When Pd2BiSbS2 in #4 is calculated with HSE06 with spin-orbit coupling, the SOC-induced band gap narrowing (HSE06) is 0.00 eV.